Computed values

When trigonal Sc₂PBr₂ (P-3m1, #164) is calculated with r²SCAN+rVV10, the energy above hull is 0.0 meV/atom, the cohesive energy is 4.87 eV/atom, the states at Fermi level is 0.29 per eV per atom, the unenhanced Sommerfeld coefficient is 3.40 mJ/(mol K²) and the density is 4.01 g/cm³.
We ran r²SCAN on Sr2Au6ZnGe (C2/m) and found that its energy above hull is 96 meV/atom, its cohesive energy is 3.43 eV/atom, its states at Fermi level is 0.31 per eV per atom, its unenhanced Sommerfeld coefficient is 7.2 mJ/(mol K²), its density is 10.76 g/cm³ and its formation energy with spin-orbit coupling is -0.486 eV/atom.
In the lab, RhSn2 (CoGe2 type) shows a density of 9.39 g/cm³ (low-temperature form). When orthorhombic RhSn₂ (Cmce, #64) is calculated with r²SCAN, the energy above hull is 0.0 meV/atom, the cohesive energy is 4.39 eV/atom, the states at Fermi level is 0.29 per eV per atom, the unenhanced Sommerfeld coefficient is 2.07 mJ/(mol K²), the density is 9.19 g/cm³ and the formation energy with spin-orbit coupling is -0.398 eV/atom.
We ran r²SCAN on orthorhombic La₂YNi₂ (Cmmm, #65) and found that its energy above hull is 78 meV/atom, its cohesive energy is 4.46 eV/atom, its states at Fermi level is 0.66 per eV per atom, its unenhanced Sommerfeld coefficient is 7.80 mJ/(mol K²) and its density is 6.43 g/cm³.
We ran r²SCAN+U on tetragonal GaCrGeO₆ (P4₂nm, #102) and found that its energy above hull is 91 meV/atom, its states at Fermi level is 0.05 per eV per atom, its unenhanced Sommerfeld coefficient is 1.08 mJ/(mol K²) and its density is 5.64 g/cm³.
When K3Pu3SnS8 (R-3m) is calculated with r²SCAN+rVV10, the energy above hull is 28 meV/atom, the cohesive energy is 4.46 eV/atom, the states at Fermi level is 0.44 per eV per atom, the unenhanced Sommerfeld coefficient is 15.8 mJ/(mol K²), the density is 4.89 g/cm³ and the formation energy with spin-orbit coupling is -1.654 eV/atom.
We ran r²SCAN on orthorhombic Sc₂HfSe₄ (Cmmm, #65) and found that its energy above hull is 20 meV/atom, its cohesive energy is 5.27 eV/atom, its states at Fermi level is 0.47 per eV per atom, its unenhanced Sommerfeld coefficient is 7.70 mJ/(mol K²), its density is 6.16 g/cm³ and its formation energy with spin-orbit coupling is -1.765 eV/atom.
We ran r²SCAN on tetragonal Hf₄Fe₄Ge₇ (I4/mmm, #139) and found that its energy above hull is 10 meV/atom, its cohesive energy is 5.19 eV/atom, its states at Fermi level is 0.43 per eV per atom, its unenhanced Sommerfeld coefficient is 15.3 mJ/(mol K²), its density is 10.43 g/cm³ and its formation energy with spin-orbit coupling is -0.436 eV/atom.